DFT-HSE06 run on PtAg3 in Pm-3m, In substituting for Ag, 1 in 24 finished: energy of substitution = -1.35 eV
r2SCAN+D4 run on MgHfTe2IBr in P3m1 finished: shear modulus of elasticity = 13 GPa, E-modulus = 32 GPa
a dielectric-dependent hybrid + SOC run on β-Ga1.75In0.25O3/β-In0.5Al1.5O3 interface on β-In0.5Al1.5O3(001) (remark: this method failed a lab check: barrier for holes) finished: VBM of β-Ga1.75In0.25O3 relative to β-In0.5Al1.5O3 = 0.295 eV
HSE06 + SOC run on InP0.375As0.625/Al0.125In0.875As interface on AlP0.3125Sb0.6875(110) finished: CBM of Al0.125In0.875As relative to InP0.375As0.625 = 0.009 eV, VBM of InP0.375As0.625 relative to Al0.125In0.875As = -0.109 eV, theoretical bandgap of InP0.375As0.625 = 0.712 eV, theoretical bandgap of Al0.125In0.875As = 0.612 eV